Calculated properties

| Compound | Symmetry | Theory | Remark | Result |
|---|---|---|---|---|
| Zn3S2Se | I-4m2 | LAK | - | volume of the unit cell (Z = 2) 257.3 Å³ |
| BaTi6O13 | P-1 | r2SCAN meta-GGA | - | volume of the unit cell 460.4 Å³; number of atoms in the cell 40 |
| Mg2CdN2 | I4/mmm | r2SCAN meta-GGA | - | volume of the conventional unit cell (10 atoms) 128.9 Å³; volume per atom 12.89 Å³ |
| HfRePtSe6 | P3m1 | rVV10 | - | volume of the unit cell 209.2 Å³; number of atoms in the cell 9 |
| Cs2AgCeBr6 | Fm-3m | r2SCAN+U | - | unit cell volume 1508 Å³; number of atoms in the cell 40 |
| CsAuHgTe2 | Cmme | LDA+U | - | unit cell volume (Z = 4) 681.1 Å³ |
| PbSi3C2Ge2 | P3m1 | r2SCAN+rVV10 | - | unit cell volume (Z = 1) 131.4 Å³ |
| CaAg2Ge2 | I4/mmm | WC | - | unit cell volume 202.2 Å³; number of atoms in the cell 10 |
| ZnScO | P21/c | r2SCAN meta-GGA | - | unit cell volume 1005 Å³; number of atoms in the cell 72 |
| SiGeS2Se2 | P21 | SevenNet-l3i5+D3(BJ) (machine-learned potential) | - | cell volume V 293.5 Å³; number of formula units Z 2 |
| PtCoAl4 | I422 | RPBE | - | unit cell volume 186.1 Å³; number of formula units Z 2 |
| YAgTeSe | P2/m | r2SCAN meta-GGA | - | unit cell volume (Z = 2) 215.3 Å³ |
| Th5Fe19P12 | C2/m | r2SCAN meta-GGA | - | volume of the conventional unit cell (Z = 2) 1034 Å³ |
| Zn2SeTe | R3m | r2SCAN meta-GGA | - | unit-cell volume (hexagonal axes) 307.2 Å³; number of formula units Z 3; volume per atom 25.60 Å³ |
| ilmenite-type CdGeO3 | - | r2SCAN meta-GGA | - | cell volume V (hexagonal axes) 342.5 Å³; number of formula units Z 6 |
| NbSn2S6 | R-3 | r2SCAN+rVV10 | - | unit cell volume (hexagonal axes) 610.3 Å³; number of atoms in the cell 27 |
| ZrSn3Te8 | R-3m | HSE06+D3(BJ) | - | unit cell volume (hexagonal axes) 1068 Å³; number of atoms in the cell 36 |
| SrMnInCl5 | C2/c | r2SCAN+U+rVV10 | - | cell volume 994.6 Å³; number of formula units Z 4; volume per atom 31.08 Å³ |
| HfNbMoS6 | R3 | r2SCAN+rVV10 | not the ground state; doubtful | volume of the unit cell (hexagonal axes) 552.5 Å³; number of formula units Z 3; volume per atom 20.46 Å³ |
| Hf2MoPd | P4/mmm | r2SCAN meta-GGA | - | cell volume V (4 atoms) 72.23 Å³ |
| LaPdGa3 | Cmcm | r2SCAN meta-GGA | - | unit cell volume 394.8 Å³; number of formula units Z 4 |
| 4H-ZnSe | P63mc | Stillinger-Weber (force field) | - | conventional cell volume (Z = 4) 182.2 Å³ |
| BaScB2O6 | R-3 | DFT (PBEsol) | - | volume of the conventional unit cell (hexagonal axes) 387.1 Å³; number of formula units Z 3 |
| Ge3Si | P3m1 | PET-OMat-S (machine-learned potential) | - | unit-cell volume (4 atoms) 91.48 Å³ |
| Y2HTe2 | P-6m2 | DFT-LDA | - | unit cell volume (Z = 1) 109.7 Å³ |
| GeSi2N4 | I-42d | PET-OMat-S (machine-learned potential) | - | unit cell volume 290.2 Å³; number of atoms in the cell 28 |
| HgZnTe2 | P3m1 | PET-OMAD-S (machine-learned potential) | - | conventional cell volume 124.9 Å³; number of formula units Z 1 |
| Li2AgAsSe4 | I-42m | r2SCAN meta-GGA | - | unit cell volume (16 atoms) 386.6 Å³; volume per atom 24.16 Å³ |
| Al4Sb3As | R-3m | HSE06 hybrid DFT | - | unit-cell volume (hexagonal axes) 524.9 Å³; number of formula units Z 3 |
| Mg8TiMo15O32 | C2/m | r2SCAN+U | - | volume of the unit cell (112 atoms) 1348 Å³ |
| Zn3GaO4 | I-42m | DFT-LDA | - | volume of the conventional unit cell 189.5 Å³; number of formula units Z 2 |
| Li3V2O5 | C2/c | r2SCAN+U | - | unit cell volume (40 atoms) 337.6 Å³ |